formula	space group	theory	result
orthorhombic ordered W0.25Mo0.75S2	Pmm2	PET-OMat-S+D3(BJ) (machine-learned potential)	volume of the conventional unit cell (12 atoms) 210.4 Å³; volume per atom 17.53 Å³
tetragonal BaCuSb	P4/nmm	r²SCAN	volume of the conventional unit cell (Z = 2) 171.8 Å³; volume per atom 28.64 Å³
orthorhombic diindium tritelluride	Imm2	GGA-PBE	volume of the conventional unit cell (10 atoms) 382.3 Å³; volume per atom 38.23 Å³
Ti3CO2	Fddd	r²SCAN	volume of the conventional unit cell 953.3 Å³; number of atoms in the cell 96
SrCaHgF6	Imm2	SevenNet-l3i5 (machine-learned potential)	volume of the conventional unit cell (18 atoms) 275.8 Å³
cubic magnesium tungsten oxide	F-43m	GGA-PBE	volume of the conventional unit cell (24 atoms) 643.0 Å³
GdSI	Pmmn	GGA-PBE	volume of the conventional unit cell (6 atoms) 239.3 Å³
trigonal InAlBAs3	P3m1	MACE-MPA-0 (machine-learned potential)	volume of the conventional unit cell 133.9 Å³; number of atoms in the cell 6
orthorhombic Ti4N	Cmmm	GGA-PBEsol	volume of the conventional unit cell (10 atoms) 142.2 Å³
monoclinic Ga7Al3	C2/m	r2SCAN+D4	volume of the conventional unit cell 333.7 Å³; number of formula units Z 2
hexagonal CeCuAl	P-62m	GGA-PBE	volume of the conventional unit cell 179.3 Å³; number of atoms in the cell 9
triclinic C16H13N3O6S	P-1	r2SCAN+rVV10	volume of the conventional unit cell (Z = 2) 766.7 Å³